First-principles data

r2SCAN run on NdEr3S6 (neodymium erbium sulfide) [P21/m] (remark: 4f levels left out) finished: energy above hull = 0.0 meV/atom, density = 6.01 g/cm³
r2SCAN+rVV10 run on PtI3Br [Cc] finished: energy above hull = 7 meV/atom, cohesive energy = 2.60 eV/atom, density = 6.62 g/cm³, formation energy with spin-orbit coupling = -0.191 eV/atom
r2SCAN+U run on Li2CuFeO4 (lithium copper iron oxide) [P2/m] finished: energy above hull = 31 meV/atom, density = 4.62 g/cm³
r2SCAN+U run on Cu2AuF6 [C2/c] finished: energy above hull = 125 meV/atom, density = 5.67 g/cm³, formation energy with spin-orbit coupling = -1.486 eV/atom
r2SCAN+rVV10 run on C12H14N4O4Zn [C2/c] finished: energy above hull = 168 meV/atom, cohesive energy = 4.83 eV/atom, density = 1.67 g/cm³
r2SCAN run on LiSbP4O12 [C2/c] finished: energy above hull = 0.0 meV/atom, cohesive energy = 5.09 eV/atom, density = 3.27 g/cm³, formation energy with spin-orbit coupling = -2.207 eV/atom
r2SCAN+rVV10 run on ordered Sb2Se1.5S1.5 [Pmc21] finished: energy above hull = 7 meV/atom, cohesive energy = 3.15 eV/atom, density = 5.26 g/cm³, formation energy with spin-orbit coupling = -0.287 eV/atom
r2SCAN+U+rVV10 run on bismuth manganese oxynitrate [P312] finished: energy above hull = 0.0 meV/atom, density = 6.58 g/cm³, formation energy with spin-orbit coupling = -1.472 eV/atom
r2SCAN+rVV10 run on CsHg3Br7 (cesium mercury bromide) [C2/m] finished: energy above hull = 23 meV/atom, cohesive energy = 2.03 eV/atom, density = 6.03 g/cm³, formation energy with spin-orbit coupling = -0.810 eV/atom
r2SCAN run on Na4SbO5 [I4] finished: energy above hull = 100 meV/atom, cohesive energy = 3.71 eV/atom, density = 3.81 g/cm³, formation energy with spin-orbit coupling = -1.599 eV/atom
r2SCAN+U run on Li4CuCo5O12 (lithium copper cobalt oxide) [C2] finished: energy above hull = 69 meV/atom, density = 4.86 g/cm³
r2SCAN+U run on Cs3U2O7 (cesium uranium oxide) [Cmcm] finished: energy above hull = 25 meV/atom, density = 7.09 g/cm³
r2SCAN+U run on Cs2Fe(CO3)2 [C2/m] finished: energy above hull = 47 meV/atom, density = 4.30 g/cm³
r2SCAN+rVV10 run on C14H20BClFeOSn [P-1] finished: energy above hull = 173 meV/atom, cohesive energy = 4.60 eV/atom, density = 1.88 g/cm³, formation energy with spin-orbit coupling = -0.156 eV/atom
r2SCAN run on Rb2Ca2O3 (rubidium calcium oxide) [P21/c] finished: energy above hull = 65 meV/atom, cohesive energy = 4.26 eV/atom, density = 3.43 g/cm³
r2SCAN+U+rVV10 run on CuMn5O12 [C2/m] finished: energy above hull = 126 meV/atom, density = 4.71 g/cm³
r2SCAN+rVV10 run on Cs2ScInTe4 (cesium scandium indium telluride) [Fddd] finished: energy above hull = 67 meV/atom, cohesive energy = 3.44 eV/atom, density = 4.48 g/cm³, formation energy with spin-orbit coupling = -1.132 eV/atom
r2SCAN+rVV10 run on TlScTe2 (thallium scandium telluride) [P63/mmc] finished: energy above hull = 0.0 meV/atom, cohesive energy = 3.97 eV/atom, density = 6.74 g/cm³, formation energy with spin-orbit coupling = -1.037 eV/atom
r2SCAN run on NaTlCaO3 (sodium thallium calcium oxide) [P21/m] finished: energy above hull = 25 meV/atom, cohesive energy = 4.15 eV/atom, density = 6.38 g/cm³, formation energy with spin-orbit coupling = -1.841 eV/atom
r2SCAN+rVV10 run on Na2ThBr6 (sodium thorium bromide) [Pnnm] finished: energy above hull = 22 meV/atom, cohesive energy = 3.82 eV/atom, density = 4.24 g/cm³, formation energy with spin-orbit coupling = -1.875 eV/atom
r2SCAN run on ordered Rb1.5K0.5ZnSn [Pm] finished: energy above hull = 2 meV/atom, cohesive energy = 1.81 eV/atom, density = 3.57 g/cm³, formation energy with spin-orbit coupling = -0.237 eV/atom
r2SCAN+rVV10 run on Ba2SrTe3 (barium strontium telluride) [Immm] finished: energy above hull = 11 meV/atom, cohesive energy = 4.40 eV/atom, density = 5.01 g/cm³, formation energy with spin-orbit coupling = -2.071 eV/atom
r2SCAN+rVV10 run on KCdBr2F [P21/m] finished: energy above hull = 34 meV/atom, cohesive energy = 3.07 eV/atom, density = 4.03 g/cm³
r2SCAN+U run on V3O4F2 [P-1] finished: energy above hull = 26 meV/atom, density = 4.41 g/cm³
r2SCAN+rVV10 run on Rb2PdBr2Cl2 [Pmm2] finished: energy above hull = 1 meV/atom, cohesive energy = 3.17 eV/atom, density = 3.59 g/cm³
r2SCAN+U run on NbVO4 [C2] finished: energy above hull = 62 meV/atom, density = 4.70 g/cm³
r2SCAN run on CsCuGeF6 [C2] finished: energy above hull = 83 meV/atom, cohesive energy = 3.99 eV/atom, density = 3.82 g/cm³
r2SCAN+rVV10 run on Pb3SnBr8 (lead tin bromide) [R-3m] finished: energy above hull = 43 meV/atom, cohesive energy = 3.01 eV/atom, density = 5.48 g/cm³, formation energy with spin-orbit coupling = -0.882 eV/atom
r2SCAN run on Cs2Nb4O11 (cesium niobium oxide) [Imma] finished: energy above hull = 0.0 meV/atom, cohesive energy = 6.28 eV/atom, density = 4.72 g/cm³; vs expt.: Cs2Nb4O11 (Pnn2): density = 4.785 g/cm³ (single crystal)
r2SCAN+U run on Ag2CuMnO4 (silver copper manganese oxide) [P2/m] finished: energy above hull = 5 meV/atom, density = 6.90 g/cm³
r2SCAN+rVV10 run on C9H12N4O4S [P-1] finished: energy above hull = 214 meV/atom, cohesive energy = 4.69 eV/atom, density = 1.57 g/cm³
r2SCAN+rVV10 run on Cs3Ca2US6 (cesium calcium uranium sulfide) [C2/m] finished: energy above hull = 0.0 meV/atom, cohesive energy = 4.53 eV/atom, density = 4.31 g/cm³, formation energy with spin-orbit coupling = -1.936 eV/atom